Calculated properties

| crystal | symmetry | theory | result |
|---|---|---|---|
| Sr<sub>3</sub>Pt<sub>2</sub>Sb<sub>3</sub> | No. 63 | r²SCAN+rVV10 | Drude plasma frequency 2.71 eV; Fermi velocity v<sub>F</sub> (rms) 5.25 ×10⁵ m/s; ρλ 37.0 ×10⁻¹⁶ Ω m²; lowest plasma frequency ω<sub>p</sub> 2.20 eV; max. plasma freq. 3.38 eV; product of resistivity and electron mean free path along the most favourable axis 25.5 ×10⁻¹⁶ Ω m² |
| Y<sub>2</sub>Mn<sub>2</sub>GeSiC | No. 8 | r2SCAN | Drude plasma frequency 1.88 eV; Fermi velocity v<sub>F</sub> (rms) 2.25 ×10⁵ m/s; ρλ 33.4 ×10⁻¹⁶ Ω m²; lowest plasma frequency ω<sub>p</sub> 0.92 eV; max. plasma freq. 2.45 eV; product of resistivity and electron mean free path along the most favourable axis 20.2 ×10⁻¹⁶ Ω m² |
| Ta<sub>3</sub>Mn<sub>8</sub>Al | No. 156 | r2SCAN | Drude plasma frequency 1.20 eV; Fermi velocity v<sub>F</sub> (rms) 1.23 ×10⁵ m/s; ρλ 46.1 ×10⁻¹⁶ Ω m²; lowest plasma frequency ω<sub>p</sub> 1.14 eV; max. plasma freq. 1.32 eV; product of resistivity and electron mean free path along the most favourable axis 39.3 ×10⁻¹⁶ Ω m² |
| CaYCu<sub>2</sub> | No. 123 | r2SCAN | Drude plasma frequency 5.01 eV; Fermi velocity v<sub>F</sub> (rms) 5.32 ×10⁵ m/s; ρλ 11.2 ×10⁻¹⁶ Ω m²; lowest plasma frequency ω<sub>p</sub> 4.45 eV; max. plasma freq. 5.27 eV; product of resistivity and electron mean free path along the most favourable axis 10.5 ×10⁻¹⁶ Ω m² |
| Ni<sub>3</sub>P<sub>2</sub> | No. 12 | r2SCAN | Drude plasma frequency 4.56 eV; Fermi velocity v<sub>F</sub> (rms) 4.61 ×10⁵ m/s; ρλ 11.7 ×10⁻¹⁶ Ω m²; lowest plasma frequency ω<sub>p</sub> 3.81 eV; max. plasma freq. 4.99 eV; product of resistivity and electron mean free path along the most favourable axis 10.1 ×10⁻¹⁶ Ω m² |
| La2Pd3PtSb4 | P-4m2 | r2SCAN | Drude plasma frequency 3.79 eV; Fermi velocity v<sub>F</sub> (rms) 6.26 ×10⁵ m/s; ρλ 22.4 ×10⁻¹⁶ Ω m²; lowest plasma frequency ω<sub>p</sub> 2.84 eV; max. plasma freq. 4.18 eV; product of resistivity and electron mean free path along the most favourable axis 18.4 ×10⁻¹⁶ Ω m² |
| PdCuZnGa | F-43m | r2SCAN | Drude plasma frequency 8.81 eV; Fermi velocity v<sub>F</sub> (rms) 12.2 ×10⁵ m/s; ρλ 7.78 ×10⁻¹⁶ Ω m² |
| Ba<sub>6</sub>Pt<sub>2</sub>Br<sub>3</sub>Cl | No. 12 | r²SCAN+rVV10 | Drude plasma frequency 1.73 eV; Fermi velocity v<sub>F</sub> (rms) 3.15 ×10⁵ m/s; ρλ 55.5 ×10⁻¹⁶ Ω m²; lowest plasma frequency ω<sub>p</sub> 0.66 eV; max. plasma freq. 2.58 eV; product of resistivity and electron mean free path along the most favourable axis 24.6 ×10⁻¹⁶ Ω m² |